Simulation summary

crystal; space group; system; functional; strain averaged over the two transverse directions [%]
Si7Ge9; P3m1; +2.4% uniaxial strain along [0001]; r2SCAN; -0.257
NiAs-type NbS; P63/mmc; -2% uniaxial strain along [1-100]; r2SCAN; 0.651
NiAs-type AlAs; No. 194; under uniaxial strain of +1% in the [0001] direction; r2SCAN; -0.308
InMnVF₆; No. 149; under uniaxial strain of -2.4% in the [112̄0] direction; r2SCAN; 1.676